Calculated properties

monoclinic ZrBr2Cl2 (P2/c, #13) was studied in r2SCAN+rVV10 shifted to the HSE06 gap, where its refractive index at long wavelengths equals 1.99, its electronic permittivity equals 3.94, its refractive index at 589 nm equals 2.06, its birefringence at long wavelengths equals 0.174, its birefringence at 589 nm equals 0.216 and its Abbe number equals 17.
NaBiMn2Cl8 (P2/m) was studied in r2SCAN+U+rVV10 shifted to the HSE06 gap, where its refractive index at long wavelengths equals 1.95, its electronic permittivity equals 3.78, its refractive index at 589 nm equals 2.01, its birefringence at long wavelengths equals 0.029, its birefringence at 589 nm equals 0.030 and its Abbe number equals 20.